Task: estimate the r2SCAN with HSE06 band edges result for an oxygen monovacancy in Ba$_{2}$Sn$_{3}$O$_{8}$ (No. 12) (8j position, fractional coordinates 0.09, 0.22, 0.89, at the defect's most favourable allowed chemical potentials) (remark: further charges may be stable).
Answer: formation energy for E$_{F}$ in the middle of the band gap 0.49 eV

Task: estimate the r2SCAN with HSE06 band edges result for an oxygen monovacancy in CsSb(PO$_{4}$)$_{2}$ (No. 147) (defect at 2d (1/3, 2/3, 0.15), optimal synthesis conditions for its formation) (remark: further charges may be stable).
Answer: formation energy for E$_{F}$ in the middle of the band gap 2.19 eV